Ba3STe2 (P-3m1) | DFT (r2SCAN) | formation energy -2.20 eV per atom